With mBJ, we obtain for AgP2ScSe6 (P-31c, trigonal) a theoretical mBJ band gap indirectness (E_dir − Eg) of 0.04 eV.